DFT results

We ran DFT-r2SCAN on Ag$_{3}$(SeO$_{4}$)F (space group No. 215) and found that its net moment is 0.00 μB per atom.